Calculated properties

Crystal & Space group & Functional & Result \\
\hline
rhombohedral Na1 Sb1 Se2 & R-3m & DFT-HSE06 & volume of the conventional unit cell (hexagonal axes) 309.7 Å³; number of atoms in the cell 12 \\
VO(OH) & Pmn21 & DFT-r2SCAN & volume of the conventional unit cell 65.60 Å³; number of atoms in the cell 8 \\
SnSi5 & P3m1 & PET-OMat-S (machine-learned potential) & volume of the conventional unit cell (6 atoms) 136.1 Å³; volume per atom 22.68 Å³ \\
Fr2GeB4O9 & C2 & DFT-r2SCAN & volume of the conventional unit cell (Z = 2) 476.8 Å³ \\
tetragonal B4 Tb1 & P4/mbm & DFT-HSE06 & volume of the conventional unit cell (Z = 4) 202.0 Å³; volume per atom 10.10 Å³ \\
tetragonal Au3 Ni4 Pd5 & P4/mmm & DFT-r2SCAN & volume of the conventional unit cell 169.9 Å³; number of formula units Z 1; volume per atom 14.16 Å³ \\
PdSi & P63/mmc & DFT-r2SCAN & volume of the conventional unit cell (Z = 2) 62.52 Å³; volume per atom 15.63 Å³ \\
tetragonal C2 In3 & P4/mmm & DFT-r2SCAN & volume of the conventional unit cell (10 atoms) 219.7 Å³ \\